formula & space group & system & theory & remark & result \\
\hline
IrNb9S20 & P-1 & - & r2SCAN+rVV10 & - & ρ 4.70 g/cm3; energy above the convex hull of competing phases 53 meV per atom; cohesive energy of the solid 5.45 eV/atom; N(E_F) 0.31 per eV per atom \\
Li2MnC2O7F & P-1 & - & r2SCAN+U & - & theoretical lowest direct bandgap 1.95 eV \\
tetragonal Cu2MoSe4 & I-42m, no. 121 & - & r2SCAN+rVV10 & - & highest lattice vibrational frequency 343 cm⁻¹; highest LO phonon frequency at Γ 343 cm⁻¹; DOS-weighted average phonon frequency ω_av 168 cm⁻¹; first-moment Debye temperature 322 K; largest phonon band gap 64 cm⁻¹; zero-point vibrational energy (ZPVE) 31.3 meV per atom \\
orthorhombic SrHgAl & Imm2, no. 44 & - & r2SCAN meta-GGA & - & mean imaginary part of the interband dielectric function from 800 to 2500 nm 28 \\
CaBi2F8 & I4/mmm & - & r2SCAN meta-GGA & - & B/G 2.76; v_l 4.12 km/s; v_t 2.04 km/s; average sound velocity 2.29 km/s; T_Debye 272 K; κ_L,min 0.73 W/m·K \\
monoclinic RbKSiTe2S & C2/m, no. 12 & - & HSE06 hybrid DFT & - & theoretical band gap 2.5 eV \\
orthorhombic PbMgSnS3 & Imm2, no. 44 & - & AM05 & without LO-TO splitting & highest phonon wavenumber at q = 0 (without LO–TO splitting) 253 cm⁻¹ \\
L10 FePd & - & parallel spin configuration & DFT (PBEsol) & - & atomic volume 13 A^3/atom \\
monoclinic InBiO2 & C2/m, no. 12 & - & HSE06 hybrid DFT & - & atomic volume 17 A^3/atom \\
orthorhombic Ba2SiO4 & - & electron transport & r2SCAN + SOC & - & thermoelectric power at 900 K and a carrier density of 1e+18 cm⁻³ -638 uV/K; thermoelectric power at 900 K and a carrier density of 1e+19 cm⁻³ -441 uV/K; thermoelectric power at 900 K and a carrier density of 1e+20 cm⁻³ -257 uV/K; thermoelectric power at 900 K and a carrier density of 1e+21 cm⁻³ -140 uV/K \\
trigonal RbInThCl6 & P-31c, no. 163 & - & r2SCAN+rVV10 & - & average QTAIM charge of Rb 0.88 e; average QTAIM charge of In 0.85 e; average QTAIM charge of Th 2.61 e; average QTAIM charge of Cl -0.72 e \\
trigonal TaGeSi & P3212, no. 153 & - & r2SCAN meta-GGA & - & real relative permittivity (n² − k²) at 633 nm 23; ε_2 at 633 nm 19 \\
monoclinic La4GaAsSe2 & P2/m, no. 10 & - & r2SCAN+rVV10 & - & magnitude of the As quadrupole coupling constant 13.4 MHz; highest-frequency As NQR line 6.72 MHz \\
tetragonal ordered Ga0.5Al0.5Sb & P-4m2, no. 115 & free holes & HSE06 + SOC & - & thermoelectric power at 300 K and a carrier density of 1e+18 cm⁻³ 410 uV/K; thermoelectric power at 300 K and a carrier density of 1e+19 cm⁻³ 219 uV/K; thermoelectric power at 300 K and a carrier density of 1e+20 cm⁻³ 76 uV/K; thermoelectric power at 300 K and a carrier density of 1e+21 cm⁻³ 27 uV/K \\
monoclinic RbCaVS4 & P21/m, no. 11 & - & r2SCAN+rVV10 & - & average QTAIM charge of Rb 0.84 e; average QTAIM charge of Ca 1.54 e; average QTAIM charge of V 1.60 e; average QTAIM charge of S -1.00 e \\
trigonal LiGaThCl6 & P-31c, no. 163 & - & r2SCAN+rVV10 & - & E_hull 96 meV per atom; cohesive energy of the solid 4.13 eV/atom; ρ 3.44 g/cm3; SOC-corrected formation energy -2.031 eV/atom \\
TaRh2Al & Fm-3m & - & SCAN & - & E_form -0.8 eV/atom \\
tetragonal SrFeNiP2 & I-4m2, no. 119 & - & r2SCAN meta-GGA & - & EFG V_zz (Ni) -0.29 ×10²¹ V/m²; nickel electric field gradient (EFG) asymmetry parameter 0.03; magnitude of the Ni quadrupole coupling constant 1.12 MHz; highest-frequency Ni NQR line 0.560 MHz; EFG V_zz (P) -1.43 ×10²¹ V/m²; phosphorus electric field gradient (EFG) asymmetry parameter 0.40 \\
β-MnB4O7 & - & temperature: 600 K & r2SCAN+U & - & 50% quantile of the κ_L-weighted phonon frequency distribution for a 100 nm grain size 134 cm⁻¹; 90% quantile of the κ_L-weighted phonon frequency distribution for a 100 nm grain size 594 cm⁻¹ \\
SiO2(100) (P41212) covered by HoRh(110) (Pm-3m) & - & - & r2SCAN+rVV10 & - & minimum interfacial distance 2.26 Å \\
tetragonal Y2ZnGa9 & P4/mmm, no. 123 & - & r2SCAN meta-GGA & - & elastic constant C11 101 GPa; elastic constant C12 60.7 GPa; elastic constant C13 51.6 GPa; elastic constant C33 95.3 GPa; elastic constant C44 47.1 GPa; elastic constant C66 33.3 GPa \\
orthorhombic MgPdPt2O6 & Cmmm, no. 65 & platinum vacancy defect, in equilibrium with the competing phases the host would decompose into & r2SCAN with HSE06 band edges & - & defect formation energy of the -2 charge state for E_F at the valence band edge 7.04 eV; defect formation energy of the -3 charge state for E_F at the valence band edge 8.48 eV; defect formation energy of the -4 charge state for E_F at the valence band edge 10.20 eV \\
hexagonal YCo2Cu3 & P6/mmm, no. 191 & double counting: fixed, bands: pbesol, kelvin: 600 & PBEsol+DMFT at 600 K with a fixed double counting, paramagnetic & - & PM-state E_gap (DMFT) 0.0 eV; effective mass enhancement from dynamical mean-field theory 2.20; electronic specific heat coefficient γ per formula unit from dynamical mean-field theory 59.0 mJ/(mol K²); largest long-lived local moment along one axis in paramagnetic DMFT 0.71 μ_B; largest single-axis instantaneous local moment from dynamical mean-field theory 1.55 μ_B \\
Y3AlVS7 & P63 & - & r2SCAN + SOC & - & magnetocrystalline anisotropy coefficient -0.021 MJ/m³; magnetocrystalline energy -0.033 meV per magnetic atom \\